We ran DD-RSH-CAM on a $\mathrm{Ag_{i}}$ center in silver niobium oxide AgNb$_3$O$_8$ (Ibam) (remark: further charges may be stable) and found that its transition level above valence band (+3/+1) is 0.28 eV and its transition level below conduction band (+3/+1) is 3.49 eV.
When the potassium copper sulfide K$_3$CuS$_2$ (R-3c) is calculated with r²SCAN+rVV10, the volume is 30 Å³/atom.
When AsSeCl (P21/m) is calculated with rVV10, the lowest optical phonon at the zone centre (negative if imaginary) is 64.35 cm⁻¹.
When the cesium zinc scandium sulfide CsZnScS$_3$ (Cmcm) is calculated with r²SCAN+rVV10, the electron mass (along a) is 0.70 m_e, the electron mass (along c) is 0.80 m_e and the electron mass (along b) is 43 m_e.
When Ba$_2$HfS$_4$(001) on YN(100) is calculated with r²SCAN+rVV10 with HSE06 band edges, the valence offset (film less substrate) is -1.10 eV and the conduction offset (film less substrate) is -0.541 eV.
When MgCrF5 (C2/c) is calculated with r²SCAN+U, the energy above hull is 50 meV/atom and the density is 3.41 g/cm³.
We ran r²SCAN+rVV10 on C$_{30}$H$_{30}$Gd$_2$N$_2$O$_{16}$ (P-1) and found that its bulk over shear modulus is 2.53, its longitudinal sound speed is 4.18 km/s, its transverse sound speed is 2.13 km/s, its mean sound speed is 2.39 km/s, its Debye temperature is 331 K and its minimum lattice thermal conductivity is 1.0 W/(m K).
When V2Al (Cmcm) (at 3 GPa) is calculated with PET-OMat-S (machine-learned potential), the lowest optical phonon at the zone centre (negative if imaginary) is 146.2 cm⁻¹.
We ran r²SCAN+U on PbY2CoO6 (P21/c) and found that its formation energy is -2.5 eV/atom.
When Ba$_2$Pt$_2$GaSn$_3$ intermetallic (Cm) is calculated with r2SCAN meta-GGA, the reflectance (450 nm) is 42 %, the reflectance (550 nm) is 43 %, the reflectance (633 nm) is 46 % and the reflectance (650 nm) is 46 %.
When the sodium zinc tin selenide Na$_2$ZnSnSe$_4$ (Fmm2) is calculated with r2SCAN meta-GGA (remark: doubtful), the mean electron effective mass is 0.39 m_e.
When the magnesium nickel platinum oxide Mg$_3$Ni$_3$PtO$_8$ (R-3m) is calculated with r²SCAN+U, the energy above hull is 24 meV/atom, the density is 6.32 g/cm³ and the formation energy with spin-orbit coupling is -1.864 eV/atom.
When the magnesium cobalt boride Mg$_2$Co$_5$B$_4$ (Fmmm) is calculated with r2SCAN meta-GGA (remark: the magnetic order is undecided), the net magnetic moment is 0.1 μB/atom.
We ran r2SCAN meta-GGA on the lanthanum iridium tin germanide La$_2$Ir$_4$Sn$_3$Ge (P-4m2) and found that its colour CIELAB (L*) is 74, its colour CIELAB (a*) is 4, its colour CIELAB (b*) is 2 and its colour CIELAB (C*) is 4.
We ran HSE06 hybrid DFT on the (01-12) face of barium indium oxide Ba$_3$In$_4$O$_9$ (R32) (BaO termination above O, from the bulk band edges) and found that its surface ionization energy is 4.9 eV.
We ran r2SCAN meta-GGA on the silver magnesium vanadium oxide AgMg$_7$V$_8$O$_{16}$ (P-1) and found that its density is 4.99 g/cm³, its energy above competing phases is 121 meV/atom, its cohesive energy is 5.50 eV/atom and its states at Fermi level is 0.27 per eV per atom.
We ran r2SCAN meta-GGA on orthorhombic palladium monosilicide and found that its mean phonon frequency (Pd) is 139 cm-1 and its mean phonon frequency (Si) is 277 cm-1.
When GaAlB$_2$N$_4$ (Amm2) (+0.8% biaxial strain parallel to (001)) is calculated with r2SCAN meta-GGA, the lattice constant a is 2.835 Å, the lattice constant b is 5.666 Å, the lattice constant c is 8.300 Å, the density is 4.343 g/cm³, the mean distance to the nearest neighbour is 1.702 Å and the shortest distance from Al to its first shell of neighbours is 1.849 Å.
We ran r2SCAN meta-GGA on the cesium rubidium palladium carbide CsRbPdC$_2$ (P3m1) and found that its theoretical smallest direct gap is 1.847 eV.
When (H$_3$O)UVO$_6$ (P2$_1$/c) is calculated with r²SCAN+rVV10, the elastic constant (C44) is 37.8 GPa, the elastic constant (C55) is 24.2 GPa, the elastic constant (C66) is 18.2 GPa, the elastic constant (C15) is 3.7 GPa, the elastic constant (C25) is 0.5 GPa and the elastic constant (C35) is -15.4 GPa.
We ran r²SCAN+rVV10 on Sr$_2$GeSe$_2$S$_2$ (Ama2) and found that its elastic constant (C44) is 21.8 GPa, its elastic constant (C55) is 24.5 GPa and its elastic constant (C66) is 21.4 GPa.
We ran r2SCAN meta-GGA on the silver bismuth oxide Ag$_2$BiO$_3$ (Pnna) and found that its reflectance (450 nm) is 23 %, its reflectance (550 nm) is 17 %, its reflectance (633 nm) is 20 % and its reflectance (650 nm) is 20 %.
We ran r2SCAN meta-GGA on Ag$_5$Au$_2$Sn intermetallic (Pbam) and found that its volume is 18 Å³/atom.
When the silver gold antimonide Ag$_2$Au$_3$Sb (Cmmm) is calculated with r2SCAN meta-GGA, the plasma frequency is 6.32 eV, the rms Fermi velocity is 10.3 ×10⁵ m/s, the resistivity times mean free path is 13.1 ×10⁻¹⁶ Ω m², the lowest plasma frequency is 5.87 eV, the highest plasma frequency is 6.64 eV and the resistivity times mean free path along best axis is 12.1 ×10⁻¹⁶ Ω m².
We ran r²SCAN+rVV10 on the (101) surface of tetragonal CsAuI3 perovskite (I4/mmm) (ending in half a plane of Au over I) and found that its surface energy is 0.3 J/m2.
We ran r2SCAN meta-GGA on the indium rhodium telluride InRh$_2$Te$_3$ (P-3m1) and found that its interband ε2 (3 eV) is 12 and its interband ε2 (5 eV) is 6.8.
We ran r²SCAN+rVV10 on C$_{12}$H$_{12}$CoN$_{10}$O$_2$S$_2$ (P2$_1$/c) and found that its mean Bader basin volume (Co) is 9.1 Å³, its mean Bader basin volume (C) is 9.2 Å³, its mean Bader basin volume (O) is 17.7 Å³, its mean Bader basin volume (N) is 14.5 Å³, its mean Bader basin volume (H) is 4.7 Å³ and its mean Bader basin volume (S) is 31.7 Å³.
When ScBi$_2$O$_4$Cl (P4/mmm) is calculated with r2SCAN meta-GGA, the elastic Debye temperature is 322.3 K.
When the beryllium gallium carbide Be$_2$GaC (R-3m) is calculated with r2SCAN meta-GGA, the volume is 11 Å³/atom.
When the rubidium sodium copper chloride Rb$_2$NaCuCl$_6$ (Fm-3m) is calculated with HSE06 hybrid DFT, the theoretical band gap is 1.4 eV.
We ran r²SCAN+rVV10 on C5H10N3O4P (P-1) and found that its elastic constant (C44) is 8.8 GPa, its elastic constant (C55) is 12.3 GPa, its elastic constant (C66) is 5.0 GPa, its elastic constant (C14) is 4.9 GPa, its elastic constant (C15) is 3.1 GPa and its elastic constant (C16) is 1.3 GPa.
We ran r2SCAN meta-GGA on Ta$_3$Ir intermetallic (Pm-3n) and found that its nearest neighbours (Ta–Ta) is 2.57 Å and its nearest neighbours (Ta–Ir) is 2.87 Å.